Simulation summary

## rhombohedral LiW15 (R-3m), dopants far apart
HSE06 hybrid DFT results
near-Fermi-level density of states (DOS, window half-width ≈ 0.4 eV): 0.358 states/eV per atom

## monoclinic C16H12CoN2O4 (Cc)
r2SCAN+rVV10 results
opposite-spin valence band edge below the VBM: 0.57 eV
fully spin-polarised energy range at the bottom of the conduction band: 0.34 eV

## triclinic BaCoP2O7 (P-1), T/K = 600
r2SCAN+U results
lattice thermal conductivity κL in the a direction: 1.6 W/(m·K)
lattice thermal conductivity along the b axis: 0.80 W/(m·K)
lattice thermal conductivity along [001]: 1.1 W/(m·K)

## K2CmCl5 (Pnma)
r2SCAN+rVV10 results
formation energy relative to the convex hull: 0.0 meV atom⁻¹
E_coh: 4.09 eV atom⁻¹
theoretical density: 3.93 g/cm^3
total magnetization: 0.00 μB per formula unit
formation energy E_f calculated with spin–orbit coupling (SOC): -2.507 eV atom⁻¹

## tetragonal KBa2Ga2F11 (I4/mmm)
r2SCAN meta-GGA results
distance between the nearest gallium and fluorine atoms: 1.86 Å
distance between the nearest barium and fluorine atoms: 2.78 Å
distance between the nearest potassium and fluorine atoms: 2.99 Å

## hemimorphite (Zn4Si2O7(OH)2·H2O)
r2SCAN meta-GGA results
formation energy relative to the convex hull: 14 meV atom⁻¹
E_coh: 4.53 eV atom⁻¹
theoretical density: 3.48 g/cm^3
experimental value: density = 3.482 g/cm³ (hemimorphite, 298 K, X-ray diffraction)

## Pt(111) on Li3PO4(010) (lithiophosphate structure)
r2SCAN+rVV10 results
remark: this method failed a lab check: a work of adhesion's change between two substrates
contact angle: 130 °

## monoclinic Ag5Sn2 (C2/c)
r2SCAN meta-GGA results
N_4d(EF) of Ag in states/(eV·Ag atom): 0.044
N_5s(EF) of Sn in states/(eV·Sn atom): 0.10
N_5p(EF) of Sn in states/(eV·Sn atom): 0.47

## tetragonal FrRbH2Cl4 (I422)
r2SCAN+rVV10 results
VB1–VB2 splitting: 0.00 eV

## LiVMoO4Cl (P21/m)
r2SCAN+U results
Vzz at the Cl nucleus: 9.03 ×10²¹ V/m²
electric field gradient asymmetry η at the chlorine nucleus: 0.13
abs(CQ) for Cl: 17.8 MHz
highest nuclear quadrupole resonance frequency of chlorine: 8.95 MHz

## Hf2PtZn (Amm2)
r2SCAN meta-GGA results
N_5d(EF) of Hf in states/(eV·Hf atom): 0.97
N_5d(EF) of Pt in states/(eV·Pt atom): 0.23
N_3d(EF) of Zn in states/(eV·Zn atom): 0.024

## rhombohedral MoF3 (R-3c)
r2SCAN+U results
ΔHf: -2.8 eV atom⁻¹